With r2SCAN, we obtain for half-Heusler RhTiSb in F4̄3m, No. 216 a conventional cell volume of 227.5 Å³, a number of formula units Z of 4 and a volume per atom of 18.96 Å³. Calculations on AlIr₂TiY in I4̄m2, No. 119 with r²SCAN+SOC yield a volume of the conventional unit cell of 183.9 Å³ and a number of formula units Z of 2. With r²SCAN+rVV10, we obtain for GaLa₂Sb in Cmcm, No. 63 a cell volume V (Z = 4) of 513.6 Å³ and a volume per atom of 32.10 Å³. Calculations on ZrSi2-type HfSi₂ with PET-OMat-S (machine-learned potential) yield a unit cell volume of 197.0 Å³, a number of formula units Z of 4 and a volume per atom of 16.42 Å³. With MACE-MPA-0 (machine-learned potential), we obtain for Heusler Ni2MnSn in Fm-3m a unit cell volume (Z = 4) of 223.3 Å³. Calculations on HfSi₄C₅ in P3m1, No. 156 with r2SCAN yield a volume of the conventional unit cell (10 atoms) of 114.0 Å³. Calculations on GaTi₂C in R3m, No. 160 with TM yield a unit cell volume (hexagonal axes, Z = 3) of 161.9 Å³. With r²SCAN+U+rVV10, we obtain for VTaO₅ in Pnma, No. 62 a unit-cell volume (Z = 4) of 383.9 Å³. Calculations on TiZrAs₂ in R3̄m, No. 166 with PBEsol yield a volume of the conventional unit cell (hexagonal axes) of 218.8 Å³ and a number of formula units Z of 3. With PBE, we obtain for ZnHgBeTe₃ in P3m1, No. 156 a unit cell volume (Z = 1) of 176.0 Å³. With r²SCAN+rVV10, we obtain for V₃GdO₉ in C2/c, No. 15 a unit cell volume (Z = 4) of 946.4 Å³. With mBEEF, we obtain for NbWRu6Si4 in I4/mmm a volume of the unit cell (24 atoms) of 311.4 Å³ and a volume per atom of 12.97 Å³. With HISS, we obtain for Ga₂Sr₃S₆ in I4/mmm, No. 139 a conventional cell volume (Z = 2) of 518.5 Å³ and a volume per atom of 23.57 Å³. Calculations on Sn₅Ge₃Si₄ in P3m1, No. 156 with MACE-MPA-0 (machine-learned potential) yield a cell volume of 323.6 Å³ and a number of atoms in the cell of 12. Calculations on Ru₆WTa in P4/mmm, No. 123 with BEEF-vdW yield a unit cell volume (8 atoms) of 117.5 Å³ and a volume per atom of 14.69 Å³. With PBE+U, we obtain for Ni₁₂PrGdP₇ in P6̄, No. 174 a volume of the unit cell of 265.9 Å³ and a number of atoms in the cell of 21. Calculations on TaLi₂SbO₆ in R3, No. 146 with MACE-MPA-0 (machine-learned potential) yield a unit cell volume (hexagonal axes, Z = 3) of 325.2 Å³ and a volume per atom of 10.84 Å³. With r2SCAN, we obtain for ordered TiCuIn₀.₅Ga₀.₅ in P6̄m2, No. 187 a cell volume V of 92.64 Å³ and a number of atoms in the cell of 6. Calculations on FeCr2O4 in Fd-3m with MS2 yield a cell volume of 582.4 Å³ and a number of formula units Z of 8. With r²SCAN+rVV10, we obtain for NpInPbBr₆ in P3̄1c, No. 163 a unit-cell volume of 678.2 Å³ and a number of atoms in the cell of 18. With r2SCAN, we obtain for Zr5AgSn3 in P63/mcm a cell volume V (18 atoms) of 391.3 Å³. Calculations on Rh₅Ni in P6̄m2, No. 187 with vdW-DF-cx yield a conventional cell volume of 79.02 Å³ and a number of formula units Z of 1. Calculations on GaInCdSe₂Te₂ in C2, No. 5 with r²SCAN+SOC yield a unit cell volume (14 atoms) of 440.8 Å³. Calculations on LiV(HPO4)2 in P21212 with r²SCAN+U yield a cell volume (Z = 2) of 281.1 Å³.